Calculated properties

crystal; space group; case; functional; remark; result
OSbYZn; P4/nmm; -; r2SCAN meta-GGA; -; "vibrational free energy at 50 K 35 meV per atom; vibrational free energy at 100 K 31 meV per atom; vibrational free energy at 200 K 11 meV per atom; vibrational free energy at 298 K -19 meV per atom; vibrational free energy at 600 K -153 meV per atom; vibrational free energy at 1000 K -389 meV per atom"
SrPbO2; Pmmn; -; MACE-MPA-0 (machine-learned potential); doubtful: it relaxed to a cell whose proportions differ from the given one's by over 8%; lowest ω_opt(Γ) (< 0 if imaginary) 21.18 cm^-1
MgTiAu6; C2/m; -; HSE06 hybrid DFT; -; largest sphere-integrated Ti moment magnitude 0.86 Bohr magnetons
ZrC/F-terminated diamond(110) metal-semiconductor junction; -; -; r2SCAN with HSE06 band edges; this method failed its lab check; "n-type SBH 0.45 eV; p-type SBH 4.85 eV"
kappa-GeHf9Mo4; -; -; r2SCAN meta-GGA; -; "Hf 5d partial density of states at the Fermi level per eV per Hf atom 0.52; Mo 4d partial density of states at the Fermi level per eV per Mo atom 0.52; Ge 4s partial density of states at the Fermi level per eV per Ge atom 0.016; Ge 4p partial density of states at the Fermi level per eV per Ge atom 0.20"
In2SSn; I-42d; at T = 600 K; r2SCAN+rVV10; -; "phonon frequency below which 50% of the heat is carried 27 cm^-1; phonon frequency below which 90% of the heat is carried 87 cm^-1"
B8FeRh18Zn10; P4/mbm; -; r2SCAN meta-GGA; -; local magnetic moment on Fe 3.42 Bohr magnetons
Am2BaS5Zn; I4/mcm; -; r2SCAN meta-GGA; -; "maximum ρλ over the transport axes 109 ×10⁻¹⁶ Ω m²; transport spin polarization 100 %"